Computed values

Formula & Space group & Theory & Remark & Result \\
\hline
Rb2TlCeCl6 & P21/c & r2SCAN+U & - & magnetic moment per formula unit 1.0 μB \\
FrFeSn2O6 & P2/c & r2SCAN+U & the magnetic order is undecided & total spin moment per formula unit 5.0 μB \\
HfNb12O29 & I-4m2 & r2SCAN meta-GGA & the magnetic order is undecided & net moment per formula unit 0.75 μB \\
Ta3Te2 & I4/mmm & optB86b-vdW & - & magnetic moment per formula unit 0.00 μB \\
Sr2SnFeO6 & Fm-3m & r2SCAN meta-GGA & doubtful & total magnetic moment per formula unit 4.0 μB \\
TiTe2 & R3m & r2SCAN+D4 & - & total magnetic moment 0.00 μB/formula unit \\
Ca8BiIn15O32 & R-3m & r2SCANh & - & total magnetic moment 0.00 μB per formula unit \\
Co2Ge & Pnma & r2SCAN+rVV10 & - & total spin moment 1.74 μB per formula unit \\
MnGaAl & P4/nmm & r2SCAN meta-GGA & - & total magnetic moment per formula unit 0.00 μ_B \\
La2GeI2 & P63/mmc & r2SCAN+rVV10 & - & magnetic moment 0.00 μB per formula unit \\
Sc2FeSi2 & C2/m & r2SCAN meta-GGA & - & net magnetic moment 0.00 μB/formula unit \\
LiFePb2O6 & I4/m & DFT (PBEsol) & another spin order may be lower & total spin moment per formula unit 1.64 μB \\
CrIr2 & C2/m & DFT (PBEsol) & - & net magnetic moment 0.00 μB per formula unit \\
Mn3O2F4 & P42/mnm & r2SCAN+U & - & magnetic moment per formula unit 0.00 μB \\
Ba3FeMoO7 & I4mm & r2SCAN+U & - & magnetic moment 0.00 μB per formula unit \\
Bi14MoO24 & P1 & r2SCANh & - & total spin moment 0.00 μB per formula unit \\
Zr5NbC3 & C2/m & r2SCAN meta-GGA & - & magnetic moment 0.00 μB per formula unit \\
CeRuAsO & P4/nmm & PBEsol+SOC & - & total spin moment 0.56 μB/formula unit \\
RuCuBe2 & P4/mmm & r2SCAN meta-GGA & - & net magnetic moment 0.00 μB/formula unit \\
Sc3Ir5B2 & P4/mbm & r2SCAN meta-GGA & - & total magnetic moment 0.00 μB/formula unit \\
6H-SiC & P63mc & optB86b-vdW & - & net moment 0.00 μB/formula unit \\
Fe5Co4Ni & P4/m & r2SCAN+rVV10 & another spin order may be lower & total magnetic moment per formula unit 23.32 μB \\
BeSiF6 & R-3 & HSE06 hybrid DFT & - & net moment per formula unit 0.00 μB \\
MnAuSi2 & P4/mmm & r2SCAN meta-GGA & - & total spin moment 0.26 μB per formula unit \\
Li2TaOsO6 & R3 & PW91 & other calculations of this phase find no net moment & total magnetic moment per formula unit 2.66 μB \\
Na2WO4 & Cmcm & r2SCAN meta-GGA & - & net magnetic moment 0.00 μB per formula unit \\
Lu2Mg17 & R-3m & r2SCAN meta-GGA & - & magnetic moment per formula unit 0.00 μB \\
Eu2Pd3 & Immm & BEEF-vdW & another spin order may be lower & net magnetic moment 13.97 μB/formula unit \\
Rb3Ce2MgS6 & C2/m & r2SCAN+rVV10 & - & total spin moment per formula unit 1.00 μB \\
Ag2AlF6 & Pnnn & r2SCAN meta-GGA & the magnetic order is undecided & total spin moment 1.00 μB/formula unit \\
Ca2Pt7AlP3 & I-4m2 & r2SCAN meta-GGA & - & total magnetic moment per formula unit 0.00 μ_B \\
TbIrBi & P63mc & r2SCAN meta-GGA & 4f moments left out & total magnetic moment 0.00 μB/formula unit \\